At the r²SCAN+rVV10 level, C$_{18}$H$_{32}$N$_8$O$_2$ in P$\bar{1}$, No. 2 shows a stiffness coefficient c$_{44}$ of 7.4 GPa, a stiffness coefficient c$_{55}$ of 9.7 GPa, a stiffness coefficient c$_{66}$ of 7.6 GPa, a stiffness coefficient c$_{14}$ of 0.7 GPa, a stiffness coefficient c$_{15}$ of 0.5 GPa and a stiffness coefficient c$_{16}$ of -3.8 GPa.

According to r²SCAN, MnV$_2$Se$_4$ in C2/m, No. 12 (at a temperature of 600 K) has a third-order anharmonic force in classically sampled thermal configurations as a percent of the harmonic force of 25, a 100 × τ$_{4ph}$⁻¹/τ$_{total}$⁻¹ for heat-carrying modes of 12 and a coherences' conductivity κ$_C$ as a percentage of total lattice thermal conductivity of 9.

According to r²SCAN+U, BaMn$_2$V$_2$O$_8$ in I4$_1$/acd, No. 142 (at a temperature of 300 K) has a phononic part of the thermal conductivity of 2.0 W/mK, a monoisotopic lattice thermal conductivity of 2.0 W/mK, a κ$_{lat}$ (grain size 100 nm) of 1.7 W/mK, a thermal diffusivity of the lattice of 0.82 mm²/s, a ρc_v of 2.41 MJ/(m³ K) and a C$_v$-weighted anharmonic phonon linewidth as % of frequency of 2.7.

At the OFR2 level, Sc2HfN2 in Immm shows a DOS within ~0.2 eV of E$_F$ of 0.485 states/eV per atom.